Simulation summary

CoFeSe₄ [P2₁/c], double counting: fixed, kelvin: 600
functional: PBEsol+DMFT at 600 K with a fixed double counting
smaller of the magnetic-ion shares of the valence and conduction band edge states in DMFT, taken as 0 when no gap exists or a wide band sets it: 0.0 %
electronic heat capacity coefficient by DMFT: 27.6 mJ/(mol K²)

KCo₄Se₄ [Cmmm], double counting: fixed, kelvin: 600
functional: PBEsol+DMFT at 600 K with a fixed double counting
smaller of the magnetic-ion shares of the valence and conduction band edge states in DMFT, taken as 0 when no gap exists or a wide band sets it: 0.0 %
electronic heat capacity coefficient by DMFT: 109.8 mJ/(mol K²)